According to r²SCAN, tetragonal Zn2Ba2AsSbF2 (P4mm) (-1.5% [100] uniaxial strain, lateral dimensions fixed) has a strain energy per atom of 1.760 meV per atom and a σ_uniaxial (tensile > 0) of -1.676 GPa.
According to HSE, orthorhombic AlFeO2Cl2 (Pmm2) has a calculated E_g^dir of 2.94 eV.
According to r²SCAN, orthorhombic Ta2HfP (Cmcm) has a plasma frequency of 3.99 eV, an RMS Fermi velocity of 5.25 ×10⁵ m/s, a ρλ of 17.2 ×10⁻¹⁶ Ω m², a plasma frequency along the direction where it is lowest of 3.78 eV, a plasma frequency along the direction where it is highest of 4.23 eV and a ρ_0λ along the best axis of 16.7 ×10⁻¹⁶ Ω m².
At the r²SCAN level, orthorhombic Sr6AuC2N7 (P21212) shows an energy above hull (E_hull) of 0.0 meV per atom, a cohesive energy of 4.81 eV/atom, a crystal density of 4.94 g/cm³ and a formation energy with SOC of -0.874 eV/atom.
At the r²SCAN level, Rb2K3TlF6 (C2/m) shows a Rb-site V_zz of -1.84 ×10²¹ V/m², a Rb quadrupolar asymmetry parameter η_Q of 0.40, a magnitude of the Rb quadrupole coupling constant of 5.94 MHz, a frequency of the uppermost Rb NQR line of 3.05 MHz, a Tl-site V_zz of -2.31 ×10²¹ V/m² and a Tl quadrupolar asymmetry parameter η_Q of 0.38.
At the HSE level, monoclinic Sn2AgNi (P21/m) shows an electronic density of states near the Fermi level (within about 0.2 eV) of 0.298 states/eV per atom.
According to r²SCAN, the (001) face of tetragonal RuSrO4 (I41/a) (2 O termination above SrRu) has a magnetic moment within the atomic spheres of the uppermost Ru atoms of 0.78 μB.
At the HSE06+SOC level, n-type carriers in monoclinic YP5 (P21/m) shows a Seebeck coefficient α for a doping density of 1e+18/cm³ at 900 K of -360 μV K⁻¹, a Seebeck coefficient α for a doping density of 1e+19/cm³ at 900 K of -357 μV K⁻¹ and a Seebeck coefficient α for a doping density of 1e+20/cm³ at 900 K of -176 μV K⁻¹.
According to r²SCAN+rVV10 shifted to the HSE06 gap, monoclinic AuMgLaTe3 (P21/m) has a refractive index extrapolated to infinite wavelength of 3.43, an ε_∞ of 11.8, a refractive index at 589 nm of 3.98, a long-wavelength birefringence of 0.399, a birefringence at a wavelength of 589 nm of 0.291 and a direct absorption onset at α = 1 μm⁻¹ of 0.55 eV.
At the r²SCAN level, TiPd5Cu4 (P4/mmm) shows a reflectivity at 450 nm of 54 %, a reflectivity at 550 nm of 61 %, a reflectivity at 633 nm of 65 % and a reflectivity at 650 nm of 65 %.
At the r²SCAN level, monoclinic ScRbAs2O7 (P21/c) shows a Rb-site V_zz of -2.39 ×10²¹ V/m², a Rb quadrupolar asymmetry parameter η_Q of 0.68, a magnitude of the Rb quadrupole coupling constant of 7.71 MHz, a frequency of the uppermost Rb NQR line of 4.14 MHz, a Sc-site V_zz of 1.18 ×10²¹ V/m² and a Sc quadrupolar asymmetry parameter η_Q of 0.15.
At the r²SCAN level, tetragonal SnZn2BaGe (I4mm) shows an ε′(633 nm) of 3.8 and an optical dielectric constant (imaginary part, 633 nm) of 24.
At the rVV10 level, trigonal Sn3S2Se4 (P3m1) (uniaxial [0001] strain of +0.5%) (remark: without LO-TO splitting) shows a top zone-centre optical mode of 290 cm-1.
At the HSE06+SOC level, monoclinic Sr2GeTe2S2 (P21/m) shows an intrinsic conductivity per unit relaxation time (σ/τ) along the best-conducting principal axis at T = 600 K of 0.00047 ×10¹⁸ per Ω m s, an intrinsic conductivity per unit relaxation time (σ/τ) along the best-conducting principal axis at T = 900 K of 0.022 ×10¹⁸ per Ω m s, an undoped conductivity-to-relaxation-time ratio in the second most conductive principal direction at 600 K of 0.00024 ×10¹⁸ per Ω m s, an undoped conductivity-to-relaxation-time ratio in the second most conductive principal direction at 900 K of 0.010 ×10¹⁸ per Ω m s, a smallest eigenvalue of the σ/τ tensor at zero doping and 600 K of 0.00010 ×10¹⁸ per Ω m s and a smallest eigenvalue of the σ/τ tensor at zero doping and 900 K of 0.0043 ×10¹⁸ per Ω m s.
According to GGA-PBEsol, orthorhombic K4FrBr5 (Immm) has a lowest zone-center optical phonon frequency (negative if imaginary) of 23.38 cm-1, an average ε_∞ of 2.656 and a long-wavelength index of refraction (isotropic average) of 1.630.
According to PET-OMAD-S (machine-learned potential), hexagonal NiCaSi2 (P63/mmc) (uniaxial [0001] strain of +2%) has a volume of 17.2 A^3/atom.
At the r²SCAN+rVV10 level, monoclinic C9H6IN (P21/c) shows an electron m* (∥ b) of 2.4 m0, an electron effective mass along the a axis of 2.6 m0 and an effective electron mass along c* of 5.3 m0.
According to r²SCAN, monoclinic RuZr5 (C2/m) has a bare intraband plasma frequency ħω_p of 3.99 eV, a minimum unscreened plasma energy over polarizations of 3.31 eV, a lowest-energy plasmon of 16.86 eV, a solar absorptance of an opaque sample of 39 %, a daylight transmission at 10 nm thickness of 20 % and a width of the photon-energy range with hyperbolic dispersion of 0.00 eV.
At the r²SCAN shifted to the HSE06 gap level, trigonal Sn2PaK3O6 (P-3m1) shows a real part of the refractive index at 589 nm with the electric field perpendicular to c of 2.09 and a refractive index at 589 nm for light polarized along c of 1.96.
At the HSE level, monoclinic FeGdCsO3 (P21/m) shows a size of the largest magnetic moment inside any gadolinium atomic sphere of 6.87 μB and a size of the largest magnetic moment inside any iron atomic sphere of 3.23 μB.
According to r²SCAN, the (0001) face of rhombohedral Sc2NaB2O2 (R-3m) has an electron work function of 2.60 eV.
At the r²SCAN+rVV10 shifted to the HSE06 gap level, monoclinic VFr2SeS2 (C2/m) shows a calculated offset of the absorption onset above the band gap of 0.11 eV, a direct absorption onset at α = 10 μm⁻¹ of 3.32 eV, an α_dir(589 nm) of 0.00 per μm and a limiting efficiency of a 0.5-micrometre-thick solar cell based on the direct absorption spectrum of 11.5 %.
According to r²SCAN+rVV10, glassy Ge50Te17Se24S9 (remark: a learned potential made the glass; this method failed its lab check; its conductivities tend to be low) has an AF thermal conductivity at room temperature of 0.192 W/m·K and a D_th at room temperature of 0.132 mm²/s.
According to PET-MAD-S 1.6 (machine-learned potential), NaLiZn2I6 (Cm) has a ΔE_f of -1.11 eV/atom.